Calculated properties

| crystal | space group | case | theory | remark | result |
|---|---|---|---|---|---|
| trigonal Sc2C(0001) on a tetragonal MoSi2(110) substrate | - | - | r2SCAN+rVV10 | - | work of separation 3.28 J/m²; shortest distance across 2.69 Å; contact potential -0.120 eV |
| HfZrO4 | Pc | Ga on Hf's site next to Mg on Hf's site, an ordered alloy | HSE | some electrons of Ga_Hf–Mg_Hf(-5) may be the host's own; Ga_Hf–Mg_Hf(-5) may not be converged; the host may rearrange around Ga_Hf–Mg_Hf(-5) | net spin moment (charge -5) 0 μB |